{"compound": "cubic Y₂PdZn intermetallic", "space_group": "Fm-3m", "method": "r²SCAN", "convex hull distance ΔE_hull [meV/atom]": 31, "cohesive energy [eV atom⁻¹]": 4.08, "N(EF) [per eV per atom]": 0.55, "band-structure Sommerfeld coefficient γ_band [mJ/(mol K²)]": 5.16, "D_calc [g/cm^3]": 6.60}
{"compound": "Ag2CuInS4", "space_group": "I-4", "method": "r²SCAN", "convex hull distance ΔE_hull [meV/atom]": 78, "cohesive energy [eV atom⁻¹]": 3.29, "N(EF) [per eV per atom]": 0.82, "band-structure Sommerfeld coefficient γ_band [mJ/(mol K²)]": 15.52, "D_calc [g/cm^3]": 4.93}
{"compound": "tetragonal strontium actinium nickel oxide SrAcNiO₄", "space_group": "I4mm", "method": "r²SCAN+U", "convex hull distance ΔE_hull [meV/atom]": 0.0, "N(EF) [per eV per atom]": 0.13, "band-structure Sommerfeld coefficient γ_band [mJ/(mol K²)]": 2.10, "D_calc [g/cm^3]": 7.62, "formation enthalpy with spin-orbit coupling [eV atom⁻¹]": -2.642}
{"compound": "monoclinic Ca₃RhCu₃ intermetallic", "space_group": "C2/m", "method": "r²SCAN", "convex hull distance ΔE_hull [meV/atom]": 72, "cohesive energy [eV atom⁻¹]": 3.50, "N(EF) [per eV per atom]": 0.39, "band-structure Sommerfeld coefficient γ_band [mJ/(mol K²)]": 6.51, "D_calc [g/cm^3]": 4.62}
{"compound": "La6Mg23", "space_group": "Fm-3m", "method": "r²SCAN", "convex hull distance ΔE_hull [meV/atom]": 22, "cohesive energy [eV atom⁻¹]": 2.28, "N(EF) [per eV per atom]": 0.74, "band-structure Sommerfeld coefficient γ_band [mJ/(mol K²)]": 50.8, "D_calc [g/cm^3]": 2.98}
{"compound": "rhombohedral Hf₄AuC₂N", "space_group": "R-3m", "method": "r²SCAN", "convex hull distance ΔE_hull [meV/atom]": 37, "cohesive energy [eV atom⁻¹]": 7.29, "N(EF) [per eV per atom]": 0.38, "band-structure Sommerfeld coefficient γ_band [mJ/(mol K²)]": 7.28, "D_calc [g/cm^3]": 13.87, "formation enthalpy with spin-orbit coupling [eV atom⁻¹]": -1.184}
{"compound": "monoclinic yttrium niobium gallium carbide Y₂Nb₄Ga₃C₃", "space_group": "C2/c", "method": "r²SCAN", "convex hull distance ΔE_hull [meV/atom]": 34, "cohesive energy [eV atom⁻¹]": 6.13, "N(EF) [per eV per atom]": 0.44, "band-structure Sommerfeld coefficient γ_band [mJ/(mol K²)]": 12.4, "D_calc [g/cm^3]": 6.92}
{"compound": "monoclinic Y₈Ni₂Ru intermetallic", "space_group": "C2/m", "method": "r²SCAN", "convex hull distance ΔE_hull [meV/atom]": 59, "cohesive energy [eV atom⁻¹]": 4.61, "N(EF) [per eV per atom]": 0.93, "band-structure Sommerfeld coefficient γ_band [mJ/(mol K²)]": 24.0, "D_calc [g/cm^3]": 5.61}